DFT results

When HfWAl (space group P-6m2) is calculated with DFT (PBE), the volume of the unit cell is 53.72 Å³, the number of atoms in the cell is 3 and the volume per atom is 17.91 Å³.